MgS₂Zn [P3m1, #156], bands: hse06, direction: fastest, kelvin: 300, field: 100, length: 50
functional: ensemble Monte Carlo (on r2SCAN's valleys corrected by HSE06)
peak electron drift velocity: 1.92 10⁷ cm/s
field strength at which the electron drift velocity rises to 90% of its maximum: 85 kV/cm
electric field at peak electron drift velocity: 110 kV/cm
percentage fall in electron velocity from its maximum on doubling the field: 29 %
electron vd (100 kV/cm): 1.88 10⁷ cm/s
ensemble-averaged electron energy at a field strength of 100 kV/cm: 0.234 eV

Sn3GeO8 [Immm]
functional: ensemble Monte Carlo (on r2SCAN's valleys corrected by HSE06)
peak electron drift velocity: 2.88 10⁷ cm/s
average electron transit velocity for the first 50 nm traveled in a 300 kV/cm field: 2.70 10⁷ cm/s
electron vd (300 kV/cm): 2.82 10⁷ cm/s

K2NiF4-type barium orthostannate, bands: hse06, direction: fastest, kelvin: 300, field: 300, length: 50, deformation: 0.5
functional: ensemble Monte Carlo (on r2SCAN's valleys corrected by HSE06, with an input set by hand)
remark: with an input chosen by hand
peak electron drift velocity: 1.84 10⁷ cm/s
field strength at which the electron drift velocity rises to 90% of its maximum: 430 kV/cm
electron vd (300 kV/cm): 1.32 10⁷ cm/s
ensemble-averaged electron energy at a field strength of 300 kV/cm: 0.092 eV
average electron transit velocity for the first 50 nm traveled in a 300 kV/cm field: 1.28 10⁷ cm/s
longitudinal electron mobility (∥ E, Monte Carlo): 87 cm2/V·s